Computed values

## Y3Cd2Ag [P4/mmm]
DFT (r2SCAN) results
resistivity times mean free path, ρλ (along c): 16.91 10⁻¹⁶ Ω m²

## La2OSeF2(0001) [R-3m], F-terminated, with F and La beneath, from the bulk band edges
hybrid DFT (HSE06) results
surface electron affinity: 1.65 eV

## Ga2SiSe [I-42d], substitutional Sn on the Ga site, in the growth limit that most favours this defect
r²SCAN with HSE06 band edges results
formation energy with Fermi level in mid gap: 1.00 eV

## Sr2CuSi2O7 [P-421m]
DFT (r2SCAN) results
rms displacement along one axis at 0 K (Sr): 0.043 Å
rms displacement along one axis at 0 K (Cu): 0.047 Å
rms displacement along one axis at 0 K (Si): 0.043 Å
rms displacement along one axis at 0 K (O): 0.063 Å